Computed values

Task: estimate the r2SCAN result for TaBeB in Pmmm.
Answer: net spin moment 0.00 μB/atom

Q: What does PBE (five facets) give for CuZn (B2) with Zn richness of 0.7?
A: The percentage of {100} facets is 9.60 %, the fraction of the surface made up of the dominant crystal faces is 54.2 %, the facet-to-facet variation in work function is 145 meV and the mean surface stress is 1.14 N/m.